First-principles data

Within r2SCAN+rVV10, C8H9BrN2O4 (P-1) is found to have an occupation n_2p per N atom of 2.6, an occupied N 2p band centre relative to the VBM of -7.15 eV, an occupation n_4p per Br atom of 5.0 and an occupied Br 4p band centre relative to the VBM of -2.77 eV.
The (311) face of LuZrCo₄ (F4̄3m, cubic) (NM calculation) was studied in PBEsol, where its surface energy σ equals 2.43 J/m^2.
Mg₂ZnSe₂S (Cmc2₁, orthorhombic) was studied in r2SCAN, where its maximum thickness-shear electromechanical coupling coefficient k² equals 4.3 %, its maximum effective transverse piezoelectric stress constant of a clamped thin film equals 0.40 C m⁻² and its largest piezoelectric energy harvesting (PEH) figure of merit equals 2.2 GPa.
ScHfN (P6̄m2, hexagonal) was studied in r2SCAN, where its minimum optical phonon frequency ω_min at the Γ point (imaginary modes negative) equals 47.99 cm^-1.
CaYCuS₃ (Cmcm, orthorhombic) was studied in r2SCAN, where its computed minimum direct band gap equals 1.70 eV.
Within r2SCAN with HSE06 band edges, a Ti_Sc center in CaSc₂TiO₆ (R3, rhombohedral) (crystallographic site 3a located at 0, 0, 0.22) (remark: further charges may be stable) is found to have a number of unpaired electrons per defect of charge +1 of 0.00 and a number of unpaired electrons per defect of charge 0 of 1.
Within r2SCAN+rVV10, Cu₂HgI₃Cl (Cm, monoclinic) is found to have an average net Bader charge per Cu atom of 0.46 e, an average net Bader charge per Hg atom of 0.48 e, an average net Bader charge per I atom of -0.27 e and an average net Bader charge per Cl atom of -0.61 e.
ordered Mg₀.₂₅Zn₀.₇₅Se (R3m, rhombohedral) was studied in SCAN (remark: doubtful: it includes the strain energy of another functional's geometry), where its ΔEf equals -0.93 eV atom⁻¹.
K₃YIr₂O₉ (P6₃/mmc, hexagonal) was studied in r2SCAN, where its separation of the two highest valence bands in the VBM spin channel equals 0.01 eV.
Ti₂IrPt (Cmmm, orthorhombic) was studied in r2SCAN, where its plasma frequency ωp equals 5.14 eV, its root-mean-square Fermi velocity equals 4.71 ×10⁵ m/s, its λ × ρ0 equals 9.40 ×10⁻¹⁶ Ω m², its ħω_p,min equals 5.01 eV, its ωp,max equals 5.29 eV and its ρλ product along the best axis equals 8.63 ×10⁻¹⁶ Ω m².
Within r2SCAN, VCoRh2 (P4/mmm) is found to have an optical dielectric constant (real part, 633 nm) of -4.8 and an imaginary permittivity ε″ at 633 nm of 50.
skutterudite CeFe₄P₁₂ was studied in r2SCAN+DMFT at 600 K with a fixed double counting and no 4f levels on tetravalent Ce, where its instantaneous local moment from dynamical mean-field theory equals 1.526 Bohr magnetons.